DFT-r2SCAN predicts that Al5PAs4 [Imm2] has an E_f of -0.7 eV atom⁻¹.